Simulation summary

tetragonal AgTaF$_6$(001) on cubic CaO(100) was studied in r2SCAN+rVV10 with HSE06 band edges, where its valence band offset (AgTaF$_6$ relative to CaO) equals -2.21 eV and its conduction band offset (AgTaF$_6$ relative to CaO) equals -2.32 eV.